First-principles data

1. TiSe5 in Cmcm: r²SCAN+rVV10 exfoliation energy 17.7 meV/Å²
2. LuSeI in Pmmn: r²SCAN+rVV10 exfoliation energy 12.9 meV/Å², exfoliation energy 49 meV/atom, layer ionisation energy 6.42 eV, layer electron affinity 3.77 eV
3. Ba4PdAu in C2/c: r²SCAN+rVV10 exfoliation energy 36.7 meV/Å², exfoliation energy 185 meV/atom, layer states at Fermi level 0.79 per eV per atom, layer work function 2.39 eV, layer thickness between outermost nuclei 6.83 Å
4. IrSbSe4 in C2/m: r²SCAN+rVV10 exfoliation energy 19.2 meV/Å², exfoliation energy 78 meV/atom, exfoliation energy from a better stacking 19.7 meV/Å²
5. AgAuBr2Cl2 in C2/c: r²SCAN+rVV10 exfoliation energy 16.1 meV/Å², exfoliation energy 73 meV/atom, layer ionisation energy 6.69 eV, layer electron affinity 5.74 eV
6. Sn2Se3 in P-3m1: r²SCAN+rVV10 exfoliation energy 20.6 meV/Å², exfoliation energy 57 meV/atom, layer states at Fermi level 0.34 per eV per atom, layer work function 5.08 eV, layer thickness between outermost nuclei 6.57 Å
7. LaTe3 in Cmcm: r²SCAN+rVV10 exfoliation energy 22.4 meV/Å², exfoliation energy without the dispersion term 5.7 meV/Å²
8. Ba8Rh2Au in C2/m: r²SCAN+rVV10 exfoliation energy 36.4 meV/Å², exfoliation energy 226 meV/atom, layer states at Fermi level 0.82 per eV per atom, layer work function 2.49 eV, layer thickness between outermost nuclei 4.76 Å
9. BaFeP in P4/nmm: r²SCAN+rVV10 exfoliation energy 51.8 meV/Å², exfoliation energy 132 meV/atom, layer states at Fermi level 1.19 per eV per atom, layer work function 2.96 eV, layer thickness between outermost nuclei 5.70 Å
10. UHCl2 in P6_3/mmc: r²SCAN+rVV10 exfoliation energy 13.2 meV/Å², exfoliation energy 44 meV/atom, layer ionisation energy 4.46 eV
11. PtSbTe4 in P2/m: r²SCAN+rVV10 exfoliation energy 23.5 meV/Å², exfoliation energy 116 meV/atom, layer states at Fermi level 0.37 per eV per atom, layer work function 4.73 eV, layer thickness between outermost nuclei 3.40 Å
12. FeAs2O in Pmc2_1: r²SCAN+rVV10 exfoliation energy 20.9 meV/Å², exfoliation energy 54 meV/atom, exfoliation energy from a better stacking 24.5 meV/Å², layer ionisation energy 4.43 eV, layer electron affinity 3.56 eV
13. TaIrTe4 in Pmn2_1: r²SCAN+rVV10 exfoliation energy 22.8 meV/Å², exfoliation energy 91 meV/atom, layer work function 4.53 eV, layer thickness between outermost nuclei 3.99 Å, layer spacing in the crystal 6.73 Å
14. MnIrCl6 in C2: r²SCAN+U+rVV10 exfoliation energy 15.0 meV/Å², exfoliation energy 61 meV/atom, layer states at Fermi level 0.98 per eV per atom, layer work function 6.88 eV
15. PdAu2Te6 in P-31m: r²SCAN+rVV10 exfoliation energy 53.1 meV/Å², exfoliation energy 262 meV/atom, layer states at Fermi level 0.58 per eV per atom, layer work function 4.76 eV, layer thickness between outermost nuclei 3.04 Å
16. Ni3PtSe8 in R-3m: r²SCAN+rVV10 exfoliation energy 22.7 meV/Å², exfoliation energy 83 meV/atom, exfoliation energy from a better stacking 27.4 meV/Å²
17. MnGe2I6 in P-31m: r²SCAN+U+rVV10 exfoliation energy 13.2 meV/Å², exfoliation energy 67 meV/atom, layer ionisation energy 6.05 eV
18. Bi2MgTe4 in R-3m: r²SCAN+rVV10 exfoliation energy 17.4 meV/Å², exfoliation energy 40 meV/atom, exfoliation energy from a better stacking 18.9 meV/Å²
19. ScSbTe3 in P2_1/m: r²SCAN+rVV10 exfoliation energy 18.2 meV/Å², exfoliation energy without the dispersion term 3.68 meV/Å²
20. ZrSnSeS3 in Pmn21: r²SCAN+rVV10 exfoliation energy 16.2 meV/Å², exfoliation energy 65 meV/atom, layer step in vacuum level 0.06 eV
21. C2H3CuN4 in P2_1/c: r²SCAN+rVV10 exfoliation energy 23.1 meV/Å², exfoliation energy 61 meV/atom, layer ionisation energy 3.64 eV, layer electron affinity 0.76 eV, layer thickness between outermost nuclei 4.03 Å
22. Zr3TaTe8 in R-3m: r²SCAN+rVV10 exfoliation energy 19.5 meV/Å², exfoliation energy 86 meV/atom, exfoliation energy from a better stacking 22.8 meV/Å², layer states at Fermi level 0.46 per eV per atom, layer work function 4.82 eV